Within r2SCAN meta-GGA, ScPd3Zn2 [No. 65] is found to have an E_above_hull of 15 meV/atom, a crystal binding energy relative to isolated atoms of 3.94 eV per atom, a D(E_F) of 0.26 per eV per atom, a bare electronic specific heat coefficient γ of 3.72 mJ/(mol K²) and a mass density of 9.11 g cm⁻³.

CuAlSe2 [R3m] was studied in r2SCAN meta-GGA, where its S_vib at 50 K equals 21.6 J/(mol K), its S_vib at 100 K equals 53.6 J/(mol K), its S_vib at 200 K equals 105.2 J/(mol K), its S_vib at 298 K equals 140.8 J/(mol K), its S_vib at 600 K equals 207.6 J/(mol K) and its S_vib at 1000 K equals 258.0 J/(mol K).